When trigonal CsKThBr₆ (No. 163) is calculated with r2SCAN+rVV10 shifted to the HSE06 gap, the refractive index at long wavelengths is 1.66, the electronic permittivity is 2.75, the refractive index at 589 nm is 1.69, the birefringence at long wavelengths is 0.007, the birefringence at 589 nm is 0.007 and the Abbe number is 34.
When trigonal Ba₂₁Al₄₀ (No. 157) is calculated with r²SCAN, the states at the Fermi level is 0.39 per eV per atom.
When cubic Hf₃Al₃C (No. 227) is calculated with r²SCAN, the states at the Fermi level per eV per atom of its element (Hf 5d) is 1.06, the states at the Fermi level per eV per atom of its element (Al 3p) is 0.27 and the states at the Fermi level per eV per atom of its element (C 2p) is 0.18.
When K3Bi3TiS8 (R-3m) is calculated with r2SCAN+rVV10, the volume is 27 Å³ per atom.
We ran DD-RSH-CAM on Va(O) in tetragonal BaSrTi₂O₆ (BST50) (No. 107) (site multiplicity 4, Wyckoff letter b, coordinates 0, 0.5, 0.01) (remark: further charges may be stable; By its imaginary polar vibration the perfect crystal would distort at 0 K, and these numbers are for the undistorted form) and found that its emission width at 300 K (hole capture at charge +1) is 0.75 eV.
When tetragonal SrIn₂Sn₂ (No. 139) is calculated with r²SCAN, the unscreened plasma energy of free electrons is 6.20 eV, the least unscreened plasma energy over polarisations is 2.44 eV, the lowest plasmon is 11.48 eV, the sunlight absorbed by an opaque piece is 36 %, the daylight through a 10 nm film is 18 % and the width of hyperbolic range is 0.86 eV.
We ran HSE on ZnAlAsSe (R3m) and found that its calculated band gap is 2.5 eV.
We ran GGA-PBEsol on rhombohedral MgCd₂Hg₂Te₅ (No. 160) and found that its lowest optical phonon at the zone centre (negative if imaginary) is 16.65 cm⁻¹.
We ran r2SCAN with HSE06's shift on a-AgSe₉ (remark: a learned potential made the glass; this method failed a lab check: Tauc gap, between like materials) and found that its calculated Tauc gap is 0.998 eV.
When neutral Va(O) in tetragonal Mg₃₀CdZnO₃₂ (No. 123) (Wyckoff site 2h, x = 0.5, y = 0.5, z = 0.26, oxygen-rich growth) is calculated with r²SCAN, the formation energy is 5.4 eV.
When hole carriers in kesterite Ag₂ZnSnTe₄ is calculated with r2SCAN+SOC (remark: The undoped crystal's own electrons and holes change the coefficient by 10 μV/K or more up to 10¹⁹ per cm³ at 600 K and up to 10¹⁹ at 900 K, and the second set's often at heavier doping and lower temperature too. Those values, of which some even have their sign reversed, hang on the gap, and on giving electrons and holes the same relaxation time. r2SCAN usually makes a gap too narrow. HSE06 gives these bands a gap of 0.69 eV), the highest power factor over relaxation time (300 K) is 5.0 ×10¹⁰ W/(m K² s), the highest power factor over relaxation time (600 K) is 16 ×10¹⁰ W/(m K² s) and the highest power factor over relaxation time (900 K) is 31 ×10¹⁰ W/(m K² s).
We ran r²SCAN on AuCu3-type HoGa₃ and found that its phonon energy below which half of the resistivity at 77 K lies is 11 meV.
When Sbᵢ in triclinic WSb₂O₆ (No. 2) is calculated with r2SCAN with HSE06 band edges (remark: further charges may be stable), the zero phonon line (electron capture at charge +5) is 1.52 eV and the relaxation energy (electron capture at charge +5) is 1.06 eV.
We ran r2SCAN+rVV10 on rhombohedral Y₈PTe₄S₃ (No. 166) and found that its electrons per atom (filled shells, Y 4d) is 2.2, its electrons per atom (filled shells, P 3p) is 3.9, its band centre from the Fermi level (filled shells, P 3p) is -3.63 eV, its electrons per atom (filled shells, Te 5s) is 1.6, its band centre from the Fermi level (filled shells, Te 5s) is -12.45 eV and its electrons per atom (filled shells, Te 5p) is 4.6.
We ran r2SCAN+rVV10 shifted to the HSE06 gap on hexagonal WMoTe₃Se (No. 187) and found that its refractive index at 589 nm (across c) is 4.96 and its refractive index at 589 nm (along c) is 3.85.
We ran GGA-PBEsol on the monoclinic Ag₂HgSiS₃Se (010) surface (No. 8) (d_slab = 11.8 Å) and found that its calculated smallest direct gap is 1.058 eV.